Calculated properties

| Crystal | Symmetry | Case | Method | Result |
|---|---|---|---|---|
| C4Eu8I9N7 | P3m1 | - | r2SCAN+rVV10 shifted to the HSE06 gap | index of refraction at 589 nm for light polarized perpendicular to the c-axis 2.15; refractive index for 589 nm light polarised parallel to the c-axis 2.16 |
| Zn4V2O9 | P21 | Zn on V's site, site 2a at 0.14 0.17 0.0 | r2SCAN with HSE06 band edges | (2-/3-) triple acceptor level above the valence band 1.84 eV; (2-/3-) triple acceptor level below the conduction band 2.15 eV |